Simulation summary

hybrid DFT (HSE06) predicts that electrons in PrAgPb (space group P63mc) has a Seebeck coefficient at 900 K (doping 1e+18 per cm³) of -28 μV/K, a Seebeck coefficient at 900 K (doping 1e+19 per cm³) of -29 μV/K, a Seebeck coefficient at 900 K (doping 1e+20 per cm³) of -32 μV/K and a Seebeck coefficient at 900 K (doping 1e+21 per cm³) of -44 μV/K.
DFT (r2SCAN) gives B4 Hf1 Ti2 (space group Immm) an elastic constant (C44) of 215 GPa, an elastic constant (C55) of 224 GPa and an elastic constant (C66) of 257 GPa.
rVV10 gives Ge1 Hf1 S6 Zr1 (space group P3m1) a calculated band gap of 0.3 eV.
HSE06+SOC predicts that conduction electrons in Al2 As4 Sr3 (space group C2/c) has a highest power factor over relaxation time (with a coefficient of at least 100 microvolt per K, 300 K) of 9.0 ×10¹⁰ W/(m K² s).
r²SCAN+rVV10 predicts that Ba3 O2 P2 S6 (space group P$\bar{3}$m1) has an energy above hull of 42 meV/atom, a cohesive energy of 4.82 eV/atom and a density of 3.69 g/cm³.
DFT-PBEsol predicts that the (101) surface of TaNb2Mo3 (space group P4/mmm) (6.1 Å film) has a density of states within about 0.2 eV of the Fermi level of 0.938 states/eV per atom.
Eliashberg theory (on r²SCAN's linear response, with PBEsol's spin-orbit correction) predicts that Sb4 Ta5 (space group I4/m) (spin-orbit: if heavy) has a superconducting temperature by isotropic Eliashberg theory in r2SCAN, with any correction for spin-orbit coupling of 0.0 K, a superconducting temperature by anisotropic Eliashberg theory in r2SCAN, with any correction for spin-orbit coupling of 0.0 K, an electron-phonon coupling λ in r2SCAN, with any correction for spin-orbit coupling of 0.32, a logarithmic mean energy of the phonons that couple in r2SCAN, with any correction for spin-orbit coupling of 12.6 meV, a Sommerfeld coefficient γ in r2SCAN, with any correction for spin-orbit coupling of 11.20 mJ/(mol K²) and a product of λ and the phonons' mean square energy of 73 meV².
rVV10 gives C10H8N2Se2 (space group P21/c) a volume of 11 Å³ per atom.
DFT (r2SCAN) predicts that Mo2IrAg2Pt3 (space group Pmm2) has a volume of 15 Å³ per atom.
DFT (r2SCAN) predicts that C4 Cr2 Mo1 Ta1 (space group Pmm2) (Pmm2 atomic arrangement with 44% mixed pairs) has a lattice constant a of 2.863 Å, a lattice constant b of 5.511 Å, a lattice constant c of 4.895 Å, a density of 9.223 g/cm³ and a mean distance to the nearest neighbour of 2.098 Å.
DFT (r2SCAN) predicts that B1 Ga2 (space group Im$\bar{3}$) has a density of 5.16 g/cm³, an energy above competing phases of 232 meV/atom, a cohesive energy of 3.72 eV/atom and a states at Fermi level of 0.34 per eV per atom.
r²SCAN+U+rVV10 predicts that Cd1 Cl8 Cs1 Fe2 (space group P$\bar{1}$) has a nearest neighbours (Fe–Cl) of 2.18 Å, a nearest neighbours (Cd–Cl) of 2.51 Å and a nearest neighbours (Cs–Cl) of 3.57 Å.
DFT (r2SCAN) predicts that As on N's site next to Sn on Ga's site in wurtzite GaN (space group P63mc) has a lowest energy found relative to the nearest pair (charge +1, 3.23 Å apart) of -0.40 eV, a lowest energy found relative to the nearest pair (charge +1, 3.73 Å apart) of -0.24 eV, a lowest energy found relative to the nearest pair (charge +1, 3.74 Å apart) of -0.20 eV and a lowest energy found relative to the nearest pair (charge +1, 4.54 Å apart) of -0.08 eV.
r²SCAN+D3(BJ) predicts that AlTe (space group C2/m) (on the lattice of GaTe) has a mean distance to the nearest neighbour of 2.595 Å and a mean distance from the Al site to its 4 nearest neighbours of 2.634 Å.
DFT (r2SCAN) predicts that Ge2 Hf2 Ni1 Pt1 (space group R3m) (cell parameters taken from Ti$_{2}$PtNiGe$_{2}$) (remark: without LO-TO splitting) has a top optical phonon of 292 cm⁻¹.
DFT (r2SCAN) predicts that Hf5 Mn1 Zn4 (space group P4/mmm) has a field gradient Vzz (Mn) of 1.18 ×10²¹ V/m², a field gradient's asymmetry (Mn) of 0.00, a quadrupole coupling size (Mn) of 9.44 MHz and a highest NQR line (Mn) of 2.83 MHz.
DFT-PBEsol predicts that Se substituting for Ga (site 1 of 2) in hexagonal Ga2S3 (space group P61) (1 in 12) has a substitution energy of 3.2 eV.
r²SCAN+rVV10 gives SrCuCmSe$_{3}$ (space group Cmcm) a sizes of spin moments (with spin-orbit coupling, Cm) of 6.54 μB.
r²SCAN+rVV10 predicts that Br3 Cl1 Tl1 (space group P1) has a nearest neighbours (Br–Br) of 2.35 Å, a nearest neighbours (Tl–Cl) of 2.36 Å and a nearest neighbours (Tl–Br) of 2.47 Å.
DFT (r2SCAN) predicts that Al8 As3 Sr14 (space group R$\bar{3}$) has a magnetisation of 0.037 T and a spin polarisation at Fermi level of 59 %.
RS-DDH predicts that Ag1 Au2 I1 Se3 Te1 (space group Cm) (uniaxial strain ∥ [001]: +1.5%) has a calculated smallest direct gap of 1.467 eV.
DFT (r2SCAN) predicts that Li1 Mg2 N4 Re1 (space group Pmn2$_{1}$) has a rms displacement along one axis at 0 K (Li) of 0.086 Å, a rms displacement along one axis at 0 K (Mg) of 0.052 Å, a rms displacement along one axis at 0 K (Re) of 0.027 Å and a rms displacement along one axis at 0 K (N) of 0.055 Å.
HSE06+D3 predicts that a 2D sheet of Cl1 Hg1 Te1 (space group P$\bar{1}$) (2 monolayers) has a cleavage energy of 0.3 J/m².
MS-B86bl predicts that K2MnGeF6 (space group R-3) (+2% biaxial strain in the (0001) plane) has a largest spin moment on one atom of 4.600 μB.